Zn2O(SO4) (C2/m) / DFT (r2SCAN) / 11 component of the elastic stiffness tensor in Voigt notation: 100 GPa / 12 component of the elastic stiffness tensor in Voigt notation: 45.5 GPa / 13 component of the elastic stiffness tensor in Voigt notation: 43.8 GPa / 22 component of the elastic stiffness tensor in Voigt notation: 171 GPa / 23 component of the elastic stiffness tensor in Voigt notation: 63.4 GPa / 33 component of the elastic stiffness tensor in Voigt notation: 119 GPa
Ba6N2Te3 (R-3c), for T = 300 K / r²SCAN+rVV10 / ω at 50% κph accumulation (100 nm grains): 37 cm⁻¹ / ω at 90% κph accumulation (100 nm grains): 241 cm⁻¹
YGaB2O6 (R-3) / DFT (r2SCAN) / Debye temperature from elastic constants: 646.1 K
Hf6MoPd (I4/mmm) / DFT (r2SCAN) / ρλ along the worst axis: 17.6 ×10⁻¹⁶ Ω m²